frankdicksonite (BaF2) by GGA-PBEsol → lowest zone-center optical phonon frequency (negative if imaginary) 182.1 cm^-1, coefficient of linear expansion at room temperature averaged over the three principal axes 18.10 ppm/K, mode-averaged Grüneisen parameter at room temperature 1.696, Cp at room temperature 71.64 J/(mol K), standard entropy at 298.15 K 95.40 J/(mol K); vs expt.: Grüneisen parameter 1.57 (fluorite, thermal expansion data), heat capacity 70.8 J/(mol K) (293.1 K), standard entropy 92.6 J/(mol K) (fluorite, 298 K)
Li2AgSn (F-43m, no. 216) by PET-OMAD-S (machine-learned potential) → lowest zone-center optical phonon frequency (negative if imaginary) 126.1 cm^-1, coefficient of linear expansion at room temperature averaged over the three principal axes 22.54 ppm/K, mode-averaged Grüneisen parameter at room temperature 1.582, Cp at room temperature 94.16 J/(mol K), standard entropy at 298.15 K 132.20 J/(mol K)